Simulation summary

When M'-LuTaO4 in P2/c is calculated with DFT (r2SCAN), the cell volume V is 143.3 Å³, the number of atoms in the cell is 12 and the volume per atom is 11.94 Å³. When BiCl3 in #176 is calculated with DFT (r2SCAN), the cell volume V (Z = 2) is 213.9 Å³ and the volume per atom is 26.74 Å³. When B5N4P in #82 is calculated with DFT (LDA), the cell volume V (Z = 2) is 135.9 Å³. We ran HSE03+SOC on Ge3Pb3C2 in #8 and found that its cell volume V is 349.0 Å³ and its number of formula units Z is 2. We ran DFT (r2SCAN) on UAu2Si2 in #139 and found that its cell volume V is 187.2 Å³ and its number of formula units Z is 2. When K2SrTa2O7 in #139 is calculated with DFT (r2SCAN), the cell volume V is 344.6 Å³ and the number of formula units Z is 2. We ran DFT (PBEsol) on Mg2SnSiN4 in Pc and found that its cell volume V is 195.5 Å³ and its number of formula units Z is 2. When PbSiO3 in Pm-3m is calculated with PET-OMat-S (machine-learned potential), the cell volume V is 52.56 Å³, the number of atoms in the cell is 5 and the volume per atom is 10.51 Å³.